Simulation summary

1. CsNa₂VSe₄ (I4̄2m, #121): r²SCAN+rVV10 number of electrons in occupied 5p states per Cs atom 6.0, occupied Cs 5p band center relative to the valence band maximum -7.52 eV, number of electrons in occupied 3d states per V atom 3.7, occupied V 3d band center relative to the valence band maximum -1.96 eV, number of electrons in occupied 4p states per Se atom 4.8, occupied Se 4p band center relative to the valence band maximum -1.48 eV